DFT results

Formula	Space group	Functional	Result
Ag₄LaMg₂Sc	R3̄m	r2SCAN meta-GGA	electron occupation of the 5d subshell per lanthanum atom 2.6; La 5d-band center vs. EF (occupied states) -1.67 eV; electron occupation of the 4f subshell per lanthanum atom 0.1; La 4f-band center vs. EF (occupied states) -1.96 eV; electron occupation of the 3d subshell per scandium atom 2.0; Sc 3d-band center vs. EF (occupied states) -1.73 eV
1:2 ordered perovskite Ba₃O₉Ta₂Zn	-	r2SCAN meta-GGA	electron occupation of the 2p subshell per oxygen atom 5.1; centre of gravity of the occupied O 2p states with respect to the top of the valence band -1.85 eV
CrO₆P₂	C2/c	r2SCAN+U	electron occupation of the 3d subshell per chromium atom 4.3; centre of gravity of the occupied Cr 3d states with respect to the top of the valence band -1.64 eV; electron occupation of the 3p subshell per phosphorus atom 0.9; centre of gravity of the occupied P 3p states with respect to the top of the valence band -7.92 eV; electron occupation of the 2p subshell per oxygen atom 4.7; centre of gravity of the occupied O 2p states with respect to the top of the valence band -5.83 eV
Ba3Lu2WO9	P-3m1	r2SCAN meta-GGA	electron occupation of the 5d subshell per tungsten atom 3.1; centre of gravity of the occupied W 5d states with respect to the top of the valence band -4.73 eV; electron occupation of the 2p subshell per oxygen atom 5.1; centre of gravity of the occupied O 2p states with respect to the top of the valence band -2.28 eV
Ga₂N₂NbTi₃	P3m1	r2SCAN meta-GGA	electron occupation of the 3d subshell per titanium atom 2.7; Ti 3d-band center vs. EF (occupied states) -2.73 eV; electron occupation of the 4d subshell per niobium atom 3.9; Nb 4d-band center vs. EF (occupied states) -3.22 eV; electron occupation of the 4s subshell per gallium atom 1.2; Ga 4s-band center vs. EF (occupied states) -6.50 eV
CuNi₄Zn	Cmmm	r2SCAN meta-GGA	electron occupation of the 3d subshell per nickel atom 8.9; Ni 3d-band center vs. EF (occupied states) -2.04 eV; electron occupation of the 3d subshell per copper atom 9.8; Cu 3d-band center vs. EF (occupied states) -3.13 eV; electron occupation of the 3d subshell per zinc atom 10; Zn 3d-band center vs. EF (occupied states) -7.45 eV
Hf3SnN2	P63/mmc	r2SCAN meta-GGA	electron occupation of the 5d subshell per hafnium atom 2.7; Hf 5d-band center vs. EF (occupied states) -3.67 eV; electron occupation of the 5s subshell per tin atom 1.3; Sn 5s-band center vs. EF (occupied states) -8.23 eV; electron occupation of the 5p subshell per tin atom 2.7; Sn 5p-band center vs. EF (occupied states) -4.08 eV
In₂MgSr₃	Cmmm	r2SCAN meta-GGA	electron occupation of the 5s subshell per indium atom 1.7; In 5s-band center vs. EF (occupied states) -5.09 eV; electron occupation of the 5p subshell per indium atom 3.0; In 5p-band center vs. EF (occupied states) -1.09 eV
Cl₆GaRbZr	P3̄1c	r2SCAN+rVV10	electron occupation of the 3p subshell per chlorine atom 5.4; centre of gravity of the occupied Cl 3p states with respect to the top of the valence band -2.45 eV
CuPt₅	C2/m	r2SCAN meta-GGA	electron occupation of the 5d subshell per platinum atom 9.0; Pt 5d-band center vs. EF (occupied states) -3.41 eV; electron occupation of the 3d subshell per copper atom 9.7; Cu 3d-band center vs. EF (occupied states) -2.18 eV
Fr2LiNbSe4	Fddd	r2SCAN+rVV10	electron occupation of the 4d subshell per niobium atom 4.0; electron occupation of the 4p subshell per selenium atom 4.8; centre of gravity of the occupied Se 4p states with respect to the top of the valence band -1.38 eV
Pu₂Te₆TiTl₃	C2/m	r2SCAN+rVV10	electron occupation of the 6s subshell per thallium atom 1.9; centre of gravity of the occupied Tl 6s states with respect to the top of the valence band -5.29 eV; electron occupation of the 6p subshell per thallium atom 1.0; electron occupation of the 6d subshell per plutonium atom 2.1; electron occupation of the 5f subshell per plutonium atom 5.4; centre of gravity of the occupied Pu 5f states with respect to the top of the valence band -1.10 eV
Ag₆Ca₁₂In	Im3̄	r2SCAN meta-GGA	electron occupation of the 4d subshell per silver atom 9.9; Ag 4d-band center vs. EF (occupied states) -5.11 eV; electron occupation of the 5s subshell per indium atom 1.7; In 5s-band center vs. EF (occupied states) -4.99 eV; electron occupation of the 5p subshell per indium atom 3.9; In 5p-band center vs. EF (occupied states) -1.06 eV
LaMn₂O₁₂Sr₃W₂	P2₁	r2SCAN+U	electron occupation of the 5d subshell per tungsten atom 3.1; centre of gravity of the occupied W 5d states with respect to the top of the valence band -6.33 eV; electron occupation of the 2p subshell per oxygen atom 5.1; centre of gravity of the occupied O 2p states with respect to the top of the valence band -4.73 eV
BaIn₂Pd	Cmcm	r2SCAN meta-GGA	electron occupation of the 5p subshell per indium atom 2.3; In 5p-band center vs. EF (occupied states) -2.41 eV
C₁₄H₁₄Cl₂CuN₂	P1̄	r2SCAN+rVV10	electron occupation of the 2p subshell per carbon atom 2.8; centre of gravity of the occupied C 2p states with respect to the top of the valence band -4.87 eV; electron occupation of the 3p subshell per chlorine atom 5.6; centre of gravity of the occupied Cl 3p states with respect to the top of the valence band -1.59 eV
Ca₂N₂Sn₃Sr₅	Cmmm	r2SCAN meta-GGA	electron occupation of the 5s subshell per tin atom 1.7; Sn 5s-band center vs. EF (occupied states) -6.80 eV; electron occupation of the 5p subshell per tin atom 3.8; Sn 5p-band center vs. EF (occupied states) -1.47 eV; electron occupation of the 2p subshell per nitrogen atom 4.9; N 2p-band center vs. EF (occupied states) -1.61 eV
ordered K₂Mg₀.₅Cd₀.₅Sn	P6̄m2	r2SCAN meta-GGA	electron occupation of the 3p subshell per potassium atom 6.0; K 3p-band center vs. EF (occupied states) -15.49 eV; electron occupation of the 4d subshell per cadmium atom 10; Cd 4d-band center vs. EF (occupied states) -8.97 eV; electron occupation of the 5s subshell per tin atom 1.7; Sn 5s-band center vs. EF (occupied states) -6.70 eV
AsNiO₆Pt₂	C2/c	r2SCAN+U	electron occupation of the 3d subshell per nickel atom 8.2; Ni 3d-band center vs. EF (occupied states) -3.70 eV; electron occupation of the 5d subshell per platinum atom 7.8; Pt 5d-band center vs. EF (occupied states) -3.82 eV; electron occupation of the 4s subshell per arsenic atom 1.3; As 4s-band center vs. EF (occupied states) -8.25 eV
IrNaO₆Pb₂	R3	r2SCAN meta-GGA	electron occupation of the 6s subshell per lead atom 1.6; Pb 6s-band center vs. EF (occupied states) -6.64 eV; electron occupation of the 6p subshell per lead atom 0.9; Pb 6p-band center vs. EF (occupied states) -4.17 eV; electron occupation of the 5d subshell per iridium atom 6.2; Ir 5d-band center vs. EF (occupied states) -4.65 eV
double perovskite LaMgNaO₆W	C2/m	r2SCAN meta-GGA	electron occupation of the 5d subshell per lanthanum atom 1.1; centre of gravity of the occupied La 5d states with respect to the top of the valence band -2.45 eV; electron occupation of the 4f subshell per lanthanum atom 0.2; centre of gravity of the occupied La 4f states with respect to the top of the valence band -1.41 eV; electron occupation of the 5d subshell per tungsten atom 3.0; centre of gravity of the occupied W 5d states with respect to the top of the valence band -4.21 eV
Ba3Cr2NpO9	P-3m1	r2SCAN+U	electron occupation of the 5f subshell per neptunium atom 3.6; centre of gravity of the occupied Np 5f states with respect to the top of the valence band -2.61 eV; electron occupation of the 2p subshell per oxygen atom 5.0; centre of gravity of the occupied O 2p states with respect to the top of the valence band -2.87 eV
AgCd2(PO4)2	P-1	r2SCAN meta-GGA	electron occupation of the 2p subshell per oxygen atom 5.1; centre of gravity of the occupied O 2p states with respect to the top of the valence band -3.51 eV
half-Heusler InLiSn	-	r2SCAN meta-GGA	electron occupation of the 5p subshell per tin atom 2.8; Sn 5p-band center vs. EF (occupied states) -3.09 eV